{"compound": "Ni2MgF6", "space_group": "P4_2/mnm", "method": "r2SCAN+U", "bulk modulus [GPa]": 118}
{"compound": "Cmcm VB(010) on I-42d AgGaSe2(101)", "method": "r2SCAN+rVV10 with HSE06 band edges", "remark": "this method failed a lab check: a barrier's change between two metals on one substrate", "electron barrier [eV]": 0.24, "hole barrier [eV]": 1.15}
{"compound": "AlAgGe2O6", "space_group": "C2/c", "system": "strontium replacing silver (Sr_Ag), in equilibrium with the competing phases the host would decompose into", "method": "r2SCAN with HSE06 band edges", "formation energy with Fermi level in mid gap [eV]": 0.68}
{"compound": "LuSbO4", "space_group": "P2/c", "system": "on the lattice of LuBiO4", "method": "DFT-PBEsol", "remark": "without LO-TO splitting", "highest zone-center phonon [cm⁻¹]": 670}
{"compound": "V4MnAl", "space_group": "C2/m", "method": "DFT-r2SCAN", "mean Bader charge (V) [e]": 0.20, "mean Bader charge (Mn) [e]": -0.92, "mean Bader charge (Al) [e]": 0.11}
{"compound": "AlZn11Hf", "space_group": "C2/m", "method": "DFT-r2SCAN", "states at the Fermi level [per eV per atom]": 0.22}
{"compound": "ferroelectric NbLiO3", "space_group": "R3c", "system": "hydrogen interstitial defect (H_i)", "method": "DFT-HSE06", "zero phonon line (hole capture at charge 0) [eV]": 4.34, "relaxation energy (hole capture at charge 0) [eV]": 0.82, "mean phonon energy (hole capture at charge 0) [meV]": 93, "lower bound on the Huang Rhys factor (hole capture at charge 0)": 8.7, "classical barrier to nonradiative capture (hole capture at charge 0) [eV]": 3.80, "emission peak if radiative (hole capture at charge 0) [eV]": 3.52}
{"compound": "Hg2Yb", "system": "thin (11-20)-oriented layer, t ≈ 10 Å, outermost Hg atoms replaced with Au", "method": "DFT (LDA)", "work function [eV]": 4.09}
{"compound": "RhClF8", "space_group": "P-1", "method": "r2SCAN+rVV10", "electron density of states mass [m_e]": 23, "effective density of conduction states at 300 K [per cm³]": 2.8e+21, "distance to the next conduction band of its spin [eV]": 0.02, "hole density of states mass [m_e]": 19, "effective density of valence states at 300 K [per cm³]": 2.1e+21, "distance to the next valence band of its spin [eV]": 0.00}
{"compound": "IrRu7O16", "space_group": "Immm", "system": "O 1s XPS peak, reference: IrO2, in space group 136", "method": "DFT-r2SCAN", "binding energy from the Fermi level [eV]": 529.34, "binding energy shift [eV]": -0.66, "initial state part of the shift [eV]": -0.60, "screening part of the shift [eV]": -0.05}
{"compound": "Al2GaGe", "space_group": "R3m", "method": "DFT-PBEsol", "lowest optical phonon at the zone centre (negative if imaginary) [cm⁻¹]": 135.6}
{"compound": "BaCuAl6", "space_group": "P4/mmm", "method": "DFT-r2SCAN", "unscreened plasma energy of free electrons [eV]": 4.52, "least unscreened plasma energy over polarisations [eV]": 3.14, "lowest plasmon [eV]": 12.76, "sunlight absorbed by an opaque piece [%]": 40, "daylight through a 10 nm film [%]": 15, "width of hyperbolic range [eV]": 0.00}
{"compound": "FeMoV4(100) surface", "space_group": "P4/mmm", "system": "terminated by half a plane of V2Fe over V2Mo", "method": "DFT-r2SCAN", "outer atoms move out from slab middle (V) [Å]": -0.14, "outer atoms move out from slab middle (Fe) [Å]": -0.29}
{"compound": "Na3CrMo2O6", "space_group": "C2/m", "method": "OFR2", "remark": "not the ground state; doubtful: it includes the strain energy of another functional's geometry", "formation energy [eV per atom]": -1.80}
{"compound": "Sn3InAg4Ba2", "space_group": "P-4m2", "method": "DFT-PBEsol", "formation energy [eV per atom]": -0.42}
{"compound": "TaBaSbO6", "space_group": "P-31c", "method": "DFT-r2SCAN", "highest phonon frequency [cm-1]": 742, "mean phonon frequency [cm-1]": 355, "Debye temperature of the mean phonon frequency [K]": 680, "widest phonon gap [cm-1]": 97, "zero point energy [meV/atom]": 65.9, "isochoric specific heat at 298 K [J/(g K)]": 0.318}
{"compound": "stannite HgCu2GeS4", "system": "valence-band holes", "method": "HSE06 + spin-orbit coupling", "Seebeck coefficient at 900 K (doping 1e+18 per cm³) [μV/K]": 715, "Seebeck coefficient at 900 K (doping 1e+19 per cm³) [μV/K]": 530, "Seebeck coefficient at 900 K (doping 1e+20 per cm³) [μV/K]": 335, "Seebeck coefficient at 900 K (doping 1e+21 per cm³) [μV/K]": 160}
{"compound": "GaN", "system": "oxygen-nitrogen pair (O_N–N_i)", "method": "DFT-r2SCAN", "remark": "the host may rearrange around O_N–N_i(+1)", "transition level above valence band (+1/0) [eV]": 0.89}
{"compound": "MgCuAgI4", "space_group": "I-4", "method": "GFN1-xTB (tight binding)", "volume [Å³ per atom]": 34.8}
{"compound": "GaBF4(001) surface", "space_group": "I-42m", "method": "DFT-r2SCAN", "surface energy [J/m²]": 0.08}
{"compound": "AgTiB", "space_group": "P-3m1", "method": "DFT-r2SCAN", "states at the Fermi level per eV per atom of its element (Ti 3d)": 0.90, "states at the Fermi level per eV per atom of its element (Ag 4d)": 0.062, "states at the Fermi level per eV per atom of its element (B 2p)": 0.052}
{"compound": "YbTe2", "space_group": "P4/nmm", "method": "r2SCAN+rVV10", "density [g/cm³]": 8.18}
{"compound": "a-Sc0.7Al0.3O1.29N0.14/GaN interface", "method": "r2SCAN with hybrid band edges", "remark": "a learned potential made the glass", "hole barrier [eV]": 0.401}
{"compound": "Ga2NiHo", "space_group": "Cmcm", "method": "DFT-r2SCAN", "interband ε2 (3 eV)": 12, "interband ε2 (5 eV)": 9.0}